Al$_{7}$Ag [P2/m, monoclinic] by EAM (force field) → unit cell volume (Z = 1) 133.1 Å³